| compound | space group | case | theory | remark | result |
|---|---|---|---|---|---|
| Ru4NiV3 | No. 139 | - | r²SCAN | - | Ru NQCC (absolute value) 31.6 MHz; Ru NQR frequency ν_NQR (highest line) 9.19 MHz |
| Bi6Pd6Ca | No. 71 | - | r²SCAN | - | ε′(633 nm) -9.0; ε2 at 633 nm 25 |
| Y2Li2SiS6 | No. 9 | - | LDA | - | computed bandgap energy 2.23 eV |
| NaTcO5As | No. 15 | - | r²SCAN | - | highest magnetic moment on any atom 1.64 Bohr magnetons; magnetization 0.36 T |
| CoYF6 | No. 5 | - | r²SCAN+U | - | b-axis hole effective mass 7.2 mₑ; effective mass of holes in the a direction 11 mₑ |
| ZnErCsTe3 | No. 63 | at 300 K | r²SCAN+rVV10 | - | phonon frequency at 50% of cumulative κ_lat (grain size 100 nm) 36 cm^-1; phonon frequency at 90% of cumulative κ_lat (grain size 100 nm) 85 cm^-1 |
| amorphous Al2O3–MgO–La2O3–SiO2 (50.4 mol% Al2O3, 27.6 mol% MgO, 12.2 mol% La2O3, 9.8 mol% SiO2) | - | - | r²SCAN | a learned potential made the glass | per-atom formation energy -3.176 eV/atom |
| C10H3Br2Cl2IN2 | P1 | - | r²SCAN+rVV10 | - | K/μ 2.25; longitudinal elastic wave velocity (vl) 2.57 km/s; S-wave velocity VS 1.36 km/s; Debye velocity 1.52 km/s; θ_Debye 178 K; κph,min 0.46 W/m·K |
| K3PO3S | No. 11 | - | r²SCAN | - | E above hull 0.0 meV/atom; cohesive energy 4.30 eV/atom; crystal density 2.46 g/cm^3 |
| Sr3BaCl4F4 | No. 107 | - | HSE06 | - | volume per atom 23.0 A^3/atom |
| triclinic copper tungstate | - | Cu 2p3/2 core level | HSE06 | - | core-level-to-VBM binding energy difference 928.81 eV |
| CuYTeS | No. 14 | Mg on the Y site, in the growth that favours it most | r²SCAN with HSE06 band edges | - | formation energy at the VBM for charge state 0 1.41 eV; formation energy at the VBM for charge state -1 1.42 eV |
| cubic zirconium vanadate | No. 205 | Zr 3d core level, reference: zirconium, in space group 194 | r²SCAN | - | core-level-to-VBM binding energy difference 179.55 eV; ΔBE 0.75 eV; initial-state contribution to the core-level shift -1.49 eV; core-level shift due to final-state effects 2.24 eV |
| SrSiO3 | P-1 | Se substituting for O (site 7 of 9), 1 in 18 | PBEsol | - | energy of substitution 4.73 eV |
| Fe2CrV | No. 216 | - | r²SCAN | doubtful | elastic modulus C44 118.4 GPa; maximum atom-resolved spin moment 2.741 Bohr magnetons; Hill-averaged Poisson ratio 0.219 |
| C10H6Cu2N4 | C2/c | - | r²SCAN+rVV10 | - | dNN(C–H) 1.08 angstrom; dNN(C–N) 1.17 angstrom; nearest-neighbour C–C distance 1.38 angstrom; dNN(Cu–C) 1.83 angstrom |